Simulation summary

At the r2SCAN level, Ca6HfS8 (space group Fm-3m) shows a 1D u_rms(Ca) at 298 K of 0.092 Å, a 1D u_rms(Hf) at 298 K of 0.082 Å and a 1D u_rms(S) at 298 K of 0.087 Å.
According to r2SCAN, Suzuki-type Li6MgCl8 (space group Fm-3m) has a 1D u_rms(Li) at 298 K of 0.169 Å, a 1D u_rms(Mg) at 298 K of 0.113 Å and a 1D u_rms(Cl) at 298 K of 0.118 Å.
At the r2SCAN level, HoIrGe2 (space group Immm) shows a 1D u_rms(Ho) at 298 K of 0.081 Å, a 1D u_rms(Ir) at 298 K of 0.065 Å and a 1D u_rms(Ge) at 298 K of 0.080 Å.
At the r2SCAN level, rhodium diarsenide (space group P21/c) shows a 1D u_rms(Rh) at 298 K of 0.055 Å and a 1D u_rms(As) at 298 K of 0.063 Å.
According to r2SCAN+rVV10, SrCaMgAsP (space group Cmc21) has a 1D u_rms(Sr) at 298 K of 0.108 Å, a 1D u_rms(Ca) at 298 K of 0.099 Å, a 1D u_rms(Mg) at 298 K of 0.097 Å, a 1D u_rms(As) at 298 K of 0.088 Å and a 1D u_rms(P) at 298 K of 0.099 Å.
According to r2SCAN, YAg2 (space group I4/mmm) has a 1D u_rms(Y) at 298 K of 0.089 Å and a 1D u_rms(Ag) at 298 K of 0.109 Å.
According to r2SCAN, ordered Ga0.75Al0.25N (space group P-43m) has a 1D u_rms(Ga) at 298 K of 0.057 Å, a 1D u_rms(Al) at 298 K of 0.057 Å and a 1D u_rms(N) at 298 K of 0.061 Å.
According to r2SCAN+U, K2NiO2 (space group I4/mmm) has a 1D u_rms(K) at 298 K of 0.130 Å, a 1D u_rms(Ni) at 298 K of 0.120 Å and a 1D u_rms(O) at 298 K of 0.134 Å.